Simulation summary

r²SCAN gives Ga₄Ti₂Hf (space group I4/mmm) a ⟨q_Bader⟩(Hf) of 1.41 e, a ⟨q_Bader⟩(Ti) of 1.06 e and a ⟨q_Bader⟩(Ga) of -0.88 e. r²SCAN predicts that silver subfluoride (Ag₂F) has a ⟨q_Bader⟩(Ag) of 0.37 e and a ⟨q_Bader⟩(F) of -0.75 e. r²SCAN+rVV10 predicts that K2NiF4-type ZrBa₂S₄ has a ⟨q_Bader⟩(Ba) of 1.53 e, a ⟨q_Bader⟩(Zr) of 2.20 e and a ⟨q_Bader⟩(S) of -1.31 e. r²SCAN predicts that ZrRb₄O₄ (space group P1̄) has a ⟨q_Bader⟩(Rb) of 0.82 e, a ⟨q_Bader⟩(Zr) of 2.39 e and a ⟨q_Bader⟩(O) of -1.42 e. r²SCAN gives SnZn₂Au₈ (space group C2/m) a ⟨q_Bader⟩(Au) of -0.28 e, a ⟨q_Bader⟩(Zn) of 0.70 e and a ⟨q_Bader⟩(Sn) of 0.80 e. r²SCAN predicts that CuZr₂Y (space group P4mm) has a ⟨q_Bader⟩(Y) of 1.17 e and a ⟨q_Bader⟩(Cu) of -1.46 e. r²SCAN+U+rVV10 gives KZnMnCl5 (space group C2/c) a ⟨q_Bader⟩(K) of 0.87 e, a ⟨q_Bader⟩(Zn) of 1.18 e, a ⟨q_Bader⟩(Mn) of 1.47 e and a ⟨q_Bader⟩(Cl) of -0.71 e. r²SCAN+U gives ZnCuP₂O₇ (space group P1̄) a ⟨q_Bader⟩(Cu) of 1.35 e, a ⟨q_Bader⟩(Zn) of 1.45 e, a ⟨q_Bader⟩(P) of 3.89 e and a ⟨q_Bader⟩(O) of -1.51 e. r²SCAN gives AgSc₄P (space group F4̄3m) a ⟨q_Bader⟩(Ag) of -2.00 e and a ⟨q_Bader⟩(P) of -2.29 e. r²SCAN+U predicts that VMgO₃ (space group Cmcm) has a ⟨q_Bader⟩(V) of 2.14 e and a ⟨q_Bader⟩(O) of -1.30 e. r²SCAN gives V₂CsSbO₈ (space group P3̄) a ⟨q_Bader⟩(Cs) of 0.92 e, a ⟨q_Bader⟩(V) of 2.29 e, a ⟨q_Bader⟩(Sb) of 3.20 e and a ⟨q_Bader⟩(O) of -1.09 e. r²SCAN gives Sn₂Ga₂Au₇Ca (space group Cmmm) a ⟨q_Bader⟩(Ca) of 1.43 e, a ⟨q_Bader⟩(Au) of -0.58 e, a ⟨q_Bader⟩(Ga) of 0.64 e and a ⟨q_Bader⟩(Sn) of 0.67 e. r²SCAN+U predicts that PbMnO3 (space group C2/c) has a ⟨q_Bader⟩(Pb) of 1.47 e, a ⟨q_Bader⟩(Mn) of 1.98 e and a ⟨q_Bader⟩(O) of -1.15 e. r²SCAN predicts that PdNi₈Co₂ (space group C2/m) has a ⟨q_Bader⟩(Co) of 0.19 e, a ⟨q_Bader⟩(Ni) of 0.00 e and a ⟨q_Bader⟩(Pd) of -0.39 e. r²SCAN predicts that thortveitite-type Cd2As2O7 (space group C2/m) has a ⟨q_Bader⟩(Cd) of 1.44 e, a ⟨q_Bader⟩(As) of 2.88 e and a ⟨q_Bader⟩(O) of -1.24 e. r²SCAN+U gives MnCmO4 (space group I41/amd) a ⟨q_Bader⟩(Mn) of 1.99 e, an average QTAIM charge on Cm of 2.24 e and a ⟨q_Bader⟩(O) of -1.06 e.